## Ir6ScSi4 (#187), neutral vacancy on the Ir sublattice (4-fold site), 33 atoms per supercell, pure elements as reference
MACE-MPA-0 (machine-learned potential) results
formation energy: 1.29 eV

## Ta3HfSi2 (#42), neutral vacancy on the Si sublattice, 36 atoms per supercell, pure elements as reference
DFT-HSE06 results
remark: doubtful: it includes the strain energy of another functional's geometry
formation energy: 3.93 eV

## HfY2P3 (#164), neutral vacancy on the Y sublattice, 24 atoms per supercell, pure elements as reference
PET-MAD-S 1.6 (machine-learned potential) results
formation energy: 4.38 eV

## GaCu2LaGe (#107), neutral Ga-on-La antisite, 25 atoms per supercell, pure elements as reference
r²SCAN+SOC results
remark: doubtful: it includes the strain energy of another functional's geometry
formation energy: 4.06 eV